DFT results

Compound & Space group & Functional & Bare intraband plasma frequency ħω_p [eV] & Minimum unscreened plasma energy over polarizations [eV] & Energy of the lowest-lying plasmon [eV] & Plasmonic figure of merit −ε′/ε″ at 633 nm & Opaque-surface solar absorptance α$_{sol}$ [%] & Luminous transmittance T$_{lum}$ for a 10 nm thin film [%] \\
\hline
strontium gold gallium germanide Sr$_2$AuGa$_4$Ge$_3$ & P$\bar{4}$m2, no. 115 & r2SCAN meta-GGA & 4.41 & 1.54 & 13.13 & 0.16 & 37 & 20 \\